Calculated properties

CoSi(100) [P2<sub>1</sub>3] grown on AgTaF<sub>6</sub>(001) [P4<sub>2</sub>/mcm]
functional: r2SCAN+rVV10
remark: this method failed a lab check: work of separation
work of separation: 0.87 J/m^2

NbIr(110) [P4/mmm] grown on Ca(100) [Fm-3m]
functional: r2SCAN+rVV10
work of separation: 2.36 J/m^2
minimum atom–atom distance between film and substrate: 2.75 Å
work function of NbIr minus that of Ca: 1.87 eV

MgBr<sub>2</sub>(0001) [P-3m1] grown on GeAsSe(001) [Pnna]
functional: r2SCAN+rVV10
work of separation: 0.187 J/m^2
minimum atom–atom distance between film and substrate: 3.70 Å
interface dipole: -0.0586 eV

HfO<sub>2</sub>(001) [Pbca] grown on Sc<sub>2</sub>O<sub>3</sub>(100) [Ia-3]
functional: r2SCAN+rVV10
work of separation: 2.10 J/m^2
minimum atom–atom distance between film and substrate: 2.03 Å
interface dipole: 0.565 eV

GdGaO<sub>3</sub>(100) [Pnma] grown on ScNbO<sub>4</sub>(110) [P2/c]
functional: r2SCAN+rVV10
work of separation: 1.53 J/m^2
minimum atom–atom distance between film and substrate: 2.16 Å
interface dipole: -1.32 eV

Cu(001)/LiCl(001) (rock salt type) stack
functional: r2SCAN+rVV10
remark: this method failed a lab check: a work of adhesion's change between two substrates
work of separation: 0.42 J/m^2
work of adhesion (lesser of the work of separation and twice the metal surface energy): 0.42 J/m^2
contact angle θ: 142 °

Pt(111) [Fm-3m] grown on C(0001) [P6<sub>3</sub>/mmc], fit 2
functional: r2SCAN+rVV10
work of separation: 0.589 J/m^2
minimum atom–atom distance between film and substrate: 3.28 Å
work function of Pt minus that of C: 1.48 eV

PrHg(110) [Pm-3m] grown on Y<sub>5</sub>Ge<sub>3</sub>(10-10) [P6<sub>3</sub>/mcm]
functional: r2SCAN+rVV10
work of separation: 1.87 J/m^2
minimum atom–atom distance between film and substrate: 2.78 Å
work function of PrHg minus that of Y<sub>5</sub>Ge<sub>3</sub>: 0.34 eV

MoS<sub>2</sub>(0001) [R3m] grown on InSe(0001) [P6<sub>3</sub>/mmc]
functional: r2SCAN+rVV10
work of separation: 0.27 J/m^2
minimum atom–atom distance between film and substrate: 3.40 Å
interface dipole: 0.01 eV

Cu(111) on Si-ended Ti3SiC2(0001) (312 MAX structure)
functional: r2SCAN+rVV10
work of separation: 3.37 J/m^2
work of adhesion (lesser of the work of separation and twice the metal surface energy): 3.37 J/m^2
contact angle θ: 35.0 °
interface distance d<sub>int</sub>: 1.93 Å

InAs(100) [F-43m] grown on Ga<sub>2</sub>O<sub>3</sub>(100) [C2/m]
functional: r2SCAN+rVV10
work of separation: 0.606 J/m^2
minimum atom–atom distance between film and substrate: 2.28 Å
interface dipole: -0.112 eV

Fm-3m Al(111) on Fm-3m CoSi2(111)
functional: r2SCAN+rVV10
work of separation: 2.20 J/m^2
minimum atom–atom distance between film and substrate: 2.45 Å
work function of Al minus that of CoSi<sub>2</sub>: -1.07 eV